Computed values

[DFT (r2SCAN)] LaPtAl (space group Pbcm): electric field gradient Vzz at La = -13.0 ×10²¹ V/m², magnitude of e²qQ/h at the La site = 64.7 MHz, highest-frequency La NQR line = 13.9 MHz, electric field gradient Vzz at Al = -2.32 ×10²¹ V/m², η of the EFG at Al = 0.06
[r²SCAN+rVV10] Sr4N2AtBr (space group R-3m): electric field gradient Vzz at Br = 5.33 ×10²¹ V/m², η of the EFG at Br = 0.00, magnitude of e²qQ/h at the Br site = 39.8 MHz, highest-frequency Br NQR line = 19.9 MHz
[r²SCAN+U] ZnMnSnO4 (space group P4122): electric field gradient Vzz at Zn = 1.44 ×10²¹ V/m², η of the EFG at Zn = 0.07, magnitude of e²qQ/h at the Zn site = 4.24 MHz, highest-frequency Zn NQR line = 1.27 MHz, electric field gradient Vzz at Mn = 0.99 ×10²¹ V/m², η of the EFG at Mn = 0.20
[DFT (r2SCAN)] Cu2HgGeTeS3 (space group Cm): electric field gradient Vzz at Cu = 2.15 ×10²¹ V/m², η of the EFG at Cu = 0.34, magnitude of e²qQ/h at the Cu site = 11.4 MHz, highest-frequency Cu NQR line = 5.83 MHz, electric field gradient Vzz at Ge = -1.52 ×10²¹ V/m²
[DFT (r2SCAN)] Ba2Pd4Sn3Sb (space group P-4m2): electric field gradient Vzz at Ba = -0.92 ×10²¹ V/m², η of the EFG at Ba = 0.65, magnitude of e²qQ/h at the Ba site = 5.23 MHz, highest-frequency Ba NQR line = 2.80 MHz, electric field gradient Vzz at Sb = -20.1 ×10²¹ V/m², η of the EFG at Sb = 0.00
[DFT (r2SCAN)] Na2Sr3ZrO6 (space group C2/m): electric field gradient Vzz at Na = 1.03 ×10²¹ V/m², η of the EFG at Na = 0.07, magnitude of e²qQ/h at the Na site = 2.59 MHz, highest-frequency Na NQR line = 1.30 MHz, electric field gradient Vzz at Zr = -1.03 ×10²¹ V/m², η of the EFG at Zr = 0.56
[DFT (r2SCAN)] ScHfB4 (space group P6/mmm): electric field gradient Vzz at Sc = 1.43 ×10²¹ V/m², η of the EFG at Sc = 0.00, magnitude of e²qQ/h at the Sc site = 7.60 MHz, highest-frequency Sc NQR line = 1.63 MHz, electric field gradient Vzz at Hf = 9.45 ×10²¹ V/m², η of the EFG at Hf = 0.00
[DFT (r2SCAN)] In3SnO6 (space group R-3): electric field gradient Vzz at In = -5.71 ×10²¹ V/m², η of the EFG at In = 0.69, magnitude of e²qQ/h at the In site = 107 MHz, highest-frequency In NQR line = 17.1 MHz
[DFT (r2SCAN)] MnTa4C2S4 (space group P2/m): electric field gradient Vzz at Mn = -2.38 ×10²¹ V/m², η of the EFG at Mn = 0.73, magnitude of e²qQ/h at the Mn site = 19.0 MHz, highest-frequency Mn NQR line = 5.25 MHz
[DFT (r2SCAN)] PdVO4 (space group I41md): electric field gradient Vzz at V = 8.52 ×10²¹ V/m², η of the EFG at V = 0.65, magnitude of e²qQ/h at the V site = 10.7 MHz, highest-frequency V NQR line = 2.19 MHz
[DFT (r2SCAN)] Gd3CoAl3Ge2 (space group P-62m): electric field gradient Vzz at Gd = -3.45 ×10²¹ V/m², η of the EFG at Gd = 0.52, magnitude of e²qQ/h at the Gd site = 106 MHz, highest-frequency Gd NQR line = 55.3 MHz, electric field gradient Vzz at Co = 4.44 ×10²¹ V/m², η of the EFG at Co = 0.00
[r²SCAN+rVV10] TlSrScBr6 (space group P-31c): electric field gradient Vzz at Tl = 1.37 ×10²¹ V/m², η of the EFG at Tl = 0.00, electric field gradient Vzz at Sr = 2.35 ×10²¹ V/m², η of the EFG at Sr = 0.00, magnitude of e²qQ/h at the Sr site = 17.4 MHz, highest-frequency Sr NQR line = 2.89 MHz
[DFT (r2SCAN)] Ca2Cu4Ga3Sn (space group P-4m2): electric field gradient Vzz at Ca = 0.71 ×10²¹ V/m², η of the EFG at Ca = 0.36, magnitude of e²qQ/h at the Ca site = 0.702 MHz, highest-frequency Ca NQR line = 0.148 MHz, electric field gradient Vzz at Sn = -12.7 ×10²¹ V/m², η of the EFG at Sn = 0.00
[DFT (r2SCAN)] CsPbNpO6 (space group Imma): electric field gradient Vzz at Cs = 0.69 ×10²¹ V/m², η of the EFG at Cs = 0.35, magnitude of e²qQ/h at the Cs site = 0.058 MHz, highest-frequency Cs NQR line = 0.012 MHz, electric field gradient Vzz at Pb = -43.7 ×10²¹ V/m², η of the EFG at Pb = 0.06
[r²SCAN+rVV10] BaSr3Ir2 (space group C2/m): electric field gradient Vzz at Ba = -9.20 ×10²¹ V/m², magnitude of e²qQ/h at the Ba site = 52.5 MHz, highest-frequency Ba NQR line = 26.9 MHz
[r²SCAN+U] KTi8O16 (space group P-1): electric field gradient Vzz at K = -0.40 ×10²¹ V/m², η of the EFG at K = 0.94, magnitude of e²qQ/h at the K site = 0.581 MHz, highest-frequency K NQR line = 0.331 MHz